Simulation summary

Task: estimate the PET-OMat-S (machine-learned potential) result for NiAuCu3In (No. 156).
Answer: elastic constant C11 194.4 GPa, elastic constant C12 111.2 GPa, elastic constant C13 86.13 GPa, elastic constant C33 203.5 GPa and elastic constant C44 12.69 GPa